DFT results

With DFT-HSE06, we obtain for a Sr_Bi center in SrBi₂O₆ in P3̄1m a transition level above valence band (+3/+2) of 1.46 eV, a transition level below conduction band (+3/+2) of 1.31 eV, a transition level above valence band (+2/+1) of 1.83 eV and a transition level below conduction band (+2/+1) of 0.94 eV.
Calculations on Tl₂Sn(PO₄)₂ in P3̄ with DFT-r2SCAN yield a mean Bader charge (Tl) of 0.82 e, a mean Bader charge (Sn) of 2.75 e, a mean Bader charge (P) of 3.88 e and a mean Bader charge (O) of -1.52 e.
Calculations on a Va_Al center in normal spinel MgAl₂O₄ with DFT-HSE06 yield a zero phonon line (electron capture at charge -2) of 4.57 eV, a relaxation energy (electron capture at charge -2) of 1.34 eV, a mean phonon energy (electron capture at charge -2) of 74 meV, a lower bound on the Huang Rhys factor (electron capture at charge -2) of 18.2, a classical barrier to nonradiative capture (electron capture at charge -2) of 1.94 eV and an emission peak if radiative (electron capture at charge -2) of 3.23 eV.
Calculations on ScNbSi in P4/nmm with DFT-r2SCAN yield a formation energy of -0.69 eV per atom.